Computed values

crystal, space group, method, result
Li₃As (lithium arsenide), Fm-3m, PET-OMat-S (machine-learned potential), cell volume V (Z = 4) 229.5 Å³
InS, I4/mcm, DFT (r2SCAN), cell volume V 410.2 Å³; number of formula units Z 8; volume per atom 25.64 Å³